1. Hf$_2$RuPd [P4/mmm, #123]: r2SCAN meta-GGA ΔE$_{hull}$ 61 meV/atom, cohesion energy 6.49 eV atom⁻¹, density of states at the Fermi level 0.66 per eV per atom, bare Sommerfeld coefficient 6.20 mJ/(mol K²), mass density 13.41 g/cm^3, formation energy with SOC -0.719 eV atom⁻¹
2. Mg$_2$ZrPd$_8$ [C2/m, #12]: r2SCAN meta-GGA ΔE$_{hull}$ 59 meV/atom, cohesion energy 4.41 eV atom⁻¹, density of states at the Fermi level 0.51 per eV per atom, bare Sommerfeld coefficient 13.2 mJ/(mol K²), mass density 9.54 g/cm^3
3. Y2MgIr3Si4 [P-4m2]: r2SCAN meta-GGA ΔE$_{hull}$ 72 meV/atom, cohesion energy 5.94 eV atom⁻¹, density of states at the Fermi level 0.41 per eV per atom, bare Sommerfeld coefficient 9.7 mJ/(mol K²), mass density 8.60 g/cm^3, formation energy with SOC -0.940 eV atom⁻¹
4. ScTi [Amm2, #38]: r2SCAN meta-GGA ΔE$_{hull}$ 80 meV/atom, cohesion energy 4.28 eV atom⁻¹, density of states at the Fermi level 1.06 per eV per atom, bare Sommerfeld coefficient 4.98 mJ/(mol K²), mass density 3.68 g/cm^3
5. Ca$_2$Ru$_2$Si$_2$C [C2/m, #12]: r2SCAN meta-GGA ΔE$_{hull}$ 24 meV/atom, cohesion energy 5.44 eV atom⁻¹, density of states at the Fermi level 0.35 per eV per atom, bare Sommerfeld coefficient 5.88 mJ/(mol K²), mass density 4.80 g/cm^3
6. Ba2Cu4InGe3 [P-4m2]: r2SCAN meta-GGA ΔE$_{hull}$ 96 meV/atom, cohesion energy 3.66 eV atom⁻¹, density of states at the Fermi level 0.48 per eV per atom, bare Sommerfeld coefficient 11.3 mJ/(mol K²), mass density 6.90 g/cm^3
7. MnP4 [C2/c]: r2SCAN meta-GGA ΔE$_{hull}$ 10 meV/atom, cohesion energy 3.69 eV atom⁻¹, density of states at the Fermi level 0.11 per eV per atom, bare Sommerfeld coefficient 1.35 mJ/(mol K²), mass density 3.98 g/cm^3 [expt.: MnP4 (monoclinic, eight-layer stacking variant, C2/c): density 4.09 g/cm³ (directly measured density)]
8. La$_6$RuGa$_3$ [P2$_1$/c, #14]: r2SCAN meta-GGA ΔE$_{hull}$ 101 meV/atom, cohesion energy 4.27 eV atom⁻¹, density of states at the Fermi level 0.72 per eV per atom, bare Sommerfeld coefficient 17.0 mJ/(mol K²), mass density 6.62 g/cm^3